Simulation summary

- TaNb3Mo4 (Pmmm), +1.6% uniaxial strain along [010]: PBEsol lowest optical phonon at the zone centre (negative if imaginary) 97.69 cm⁻¹
- double perovskite Ca₂CoO₆Re: HSE06 theoretical least direct gap 1.18 eV
- rhombohedral trinickel disulphide(10-11) slab, outermost layer NiS, subsurface Ni: r2SCAN work function 4.65 eV
- GeLaLiO₄ (No. 60): r2SCAN electrons per atom (filled shells, La 5d) 1.1, band centre from the valence band top (filled shells, La 5d) -2.34 eV, electrons per atom (filled shells, La 4f) 0.2, band centre from the valence band top (filled shells, La 4f) -1.43 eV, electrons per atom (filled shells, Ge 4s) 0.6, band centre from the valence band top (filled shells, Ge 4s) -6.20 eV
- Ag₂HfZn₃ (No. 191): r2SCAN absorption of a small sphere in water (400 to 700 nm) 20 μm²/μm³, absorption of a small sphere in water (700 to 1350 nm) 5.2 μm²/μm³
- Zn2(SeO3)F2 (Pnma), at 600 K: r2SCAN lattice thermal conductivity 1.9 W/(m K), isotopically pure lattice thermal conductivity 1.9 W/(m K), lattice thermal conductivity in 100 nm grains 1.7 W/(m K), lattice thermal diffusivity 0.60 mm²/s, isochoric heat capacity 3.24 MJ/(m³ K), heat capacity weighted anharmonic linewidth percent of frequency 6.9
- Cl₆RbScV (No. 163): r²SCAN+U+rVV10 electron mass (in the ab plane) 21 m_e
- Ag₂In₉Y₃ (No. 71): r2SCAN electrons per atom (filled shells, Y 4d) 2.1, band centre from the Fermi level (filled shells, Y 4d) -2.02 eV, electrons per atom (filled shells, Ag 4d) 9.7, band centre from the Fermi level (filled shells, Ag 4d) -5.52 eV, electrons per atom (filled shells, In 5s) 1.1, band centre from the Fermi level (filled shells, In 5s) -6.16 eV